Formula  Space group  Method  Result
PtRh4Al5  P4/m  GGA-PBEsol  cell volume (Z = 1) 133.8 Å³
AgLa2O4  I4/mmm  HSE  cell volume 212.4 Å³; number of formula units Z 2
RbNaSe  P4/nmm  r2SCAN+rVV10  cell volume (6 atoms) 182.2 Å³
antiperovskite Li3OCl  -  DFT-LDA  cell volume (Z = 1) 55.04 Å³
AgTlO2  C2/m  MACE-MPA-0 (machine-learned potential)  cell volume 137.3 Å³; number of atoms in the cell 8
InAl4BN6  P3m1  DFT-LDA  cell volume 123.3 Å³; number of atoms in the cell 12
HgNbS4  P-1  r2SCAN+rVV10  cell volume (Z = 2) 280.8 Å³
Ti3MgN2  P63/mmc  HSE  cell volume (12 atoms) 152.9 Å³; volume per atom 12.74 Å³
C14H10O5  P-1  r2SCAN+rVV10  cell volume 538.8 Å³; number of atoms in the cell 58; volume per atom 9.290 Å³
CaPd3Sb  Imma  r²SCAN  cell volume 396.0 Å³; number of atoms in the cell 20
Na3Bi2  C2/c  SevenNet-0 (machine-learned potential)  cell volume 636.8 Å³; number of formula units Z 4
LiSc4Co2  R-3m  GGA-PBEsol  cell volume (hexagonal axes) 361.7 Å³; number of atoms in the cell 21; volume per atom 17.23 Å³
Hf2C  P42/mnm  DFT-LDA  cell volume (6 atoms) 94.00 Å³
FeCoSi  Pnma  r²SCAN  cell volume 132.6 Å³; number of formula units Z 4; volume per atom 11.05 Å³
Ti2WC2Si  P63mc  PET-MAD-S 1.6 (machine-learned potential)  cell volume 143.0 Å³; number of atoms in the cell 12; volume per atom 11.92 Å³
CsRh2PbBi  P4/nmm  r²SCAN  cell volume 295.6 Å³; number of atoms in the cell 10
Mn4GeSi  P2/m  r²SCAN  cell volume 81.30 Å³; number of formula units Z 1
Sc4AlN5  C2/m  GGA-PBE  cell volume 219.4 Å³; number of formula units Z 2
Li6MgSn  Fm-3m  r²SCAN  cell volume (32 atoms) 620.5 Å³
InSiTe2S  C2  r2SCAN+D3(BJ)-ATM  cell volume 571.9 Å³; number of formula units Z 4
LiNbRhGa  F-43m  r2SCAN+rVV10  cell volume 225.1 Å³; number of atoms in the cell 16; volume per atom 14.07 Å³
LaMn2NTe2  Pmmn  r²SCAN  cell volume (12 atoms) 301.3 Å³
ordered Al0.5Ga0.5N  R-3m  SevenNet-l3i5 (machine-learned potential)  cell volume (hexagonal axes) 109.0 Å³; number of atoms in the cell 12; volume per atom 9.086 Å³
In2Bi2Te3  R-3m  PBE+D3(BJ)  cell volume (hexagonal axes) 656.2 Å³; number of atoms in the cell 21
HfTiRh2As2  P-4m2  HSE  cell volume 104.4 Å³; number of formula units Z 1
Ba2Sr2ZnAu  P-4m2  HSE  cell volume (6 atoms) 257.2 Å³; volume per atom 42.87 Å³
Hf2TiZn  P4/mmm  r²SCAN  cell volume 76.24 Å³; number of formula units Z 1
MoPt2Ge3  Pmc21  GGA-PBEsol  cell volume (Z = 2) 188.3 Å³
LaSn  Pm-3m  MACE-MPA-0 (machine-learned potential)  cell volume 63.14 Å³; number of atoms in the cell 2; volume per atom 31.57 Å³
ScInCd2Al2O8  Pm  GGA-PBE  cell volume 173.6 Å³; number of formula units Z 1; volume per atom 12.40 Å³
TcPdAl2  Fm-3m  GGA-PBE  cell volume 225.6 Å³; number of formula units Z 4
WAgGa2  P4/mmm  HSE  cell volume (4 atoms) 63.10 Å³; volume per atom 15.78 Å³